SevenNet-0 (machine-learned potential) gives ScCu4Au (space group F-43m) a min. optical phonon freq. at Γ (imag. as negative) of 71.64 cm^-1.